DFT results

r²SCAN+SOC predicts that the (110) surface of Ti2NbRu3 in P4/mmm (8.7 Å film) has a work function φ of 4.54 eV.
r2SCAN gives tetragonal Nb2AuSn(112) in I4/mmm, tetragonal (outermost layer Nb2AuSn, subsurface Nb2AuSn) a work function φ of 4.32 eV.
r²SCAN+D3(BJ) predicts that orthorhombic SrMg5In2(010) in Immm, orthorhombic (film 13.0 angstroms in thickness) has a work function φ of 3.50 eV.
AM05 gives the (001) surface of CaMgIn in Pnma (4.4 Å film) a work function φ of 2.42 eV.
r2SCAN predicts that the (51-1) surface of Fe8Co2Cu in C2/m has a work function φ of 4.78 eV.
r2SCAN gives orthorhombic SrMg5Sn2(010) in Immm, orthorhombic a work function φ of 3.14 eV.
r2SCAN gives tetragonal Mg2RhPdIn2(111) in P-4m2, tetragonal a work function φ of 3.86 eV.
r²SCAN+rVV10 gives monoclinic InSbTe4(310) in C2/m, monoclinic a work function φ of 4.94 eV.
r2SCAN gives hexagonal TiTa2AlC2(0001) in P63/mmc, hexagonal (outermost layer Ta, subsurface C) a work function φ of 5.01 eV.
r2SCAN predicts that B2 YbCd(111) (outermost layer half a layer of Cd, subsurface Yb) has a work function φ of 3.00 eV.
r2SCAN gives tetragonal WMoSi4(101) in P4/mmm, tetragonal a work function φ of 5.10 eV.
r2SCAN predicts that the (001) surface of MnCo5Al4 in P4/mmm (ending in Co over Al, Co, Al, Co, Al, Co and Al) has a work function φ of 4.38 eV.
r2SCAN gives the (101) surface of La2Sc2Sn2O in I4/mmm (ending in ScO over La) a work function φ of 2.47 eV.
r²SCAN+rVV10 gives tetragonal LaScSb(103) in I4/mmm, tetragonal (outermost layer half a layer of Sc, subsurface Sb) a work function φ of 3.46 eV.
r²SCAN+rVV10 predicts that monoclinic Ge2AsTe6(010) in C2/c, monoclinic has a work function φ of 5.00 eV.
r²SCAN+rVV10 predicts that hexagonal La3NiSn(10-10) in P63/mmc, hexagonal (film 6.4 angstroms in thickness) has a work function φ of 3.16 eV.
r2SCAN predicts that the (20-21) surface of Sc3Ni2Zn3 in P-62m (no spin) has a work function φ of 3.56 eV.
PBEsol gives tetragonal FeZn2(110) in I4/mmm, tetragonal (film 3.6 angstroms in thickness) a work function φ of 4.22 eV.
HSE06 predicts that monoclinic Sc2CrC2(001) in C2/m, monoclinic (film 22.0 angstroms in thickness) has a work function φ of 3.19 eV.
r²SCAN+rVV10 predicts that monoclinic Au3Sn2Sb2(20-1) in C2/m, monoclinic (outermost layer half a layer of Au, subsurface AuSb) has a work function φ of 4.55 eV.
r2SCAN gives tetragonal Ta2WB2(301) in P4/mbm, tetragonal a work function φ of 4.33 eV.
r2SCAN predicts that antifluorite Rh2P(110) (outermost layer Rh2P, subsurface Rh2P) has a work function φ of 4.80 eV.
r2SCAN predicts that the (110) surface of Y2C3 in I-43d (ending in half a plane of C over C) has a work function φ of 3.47 eV.
r²SCAN+rVV10 gives tetragonal K2Pt3Ge4(001) in I4/mmm, tetragonal a work function φ of 1.77 eV.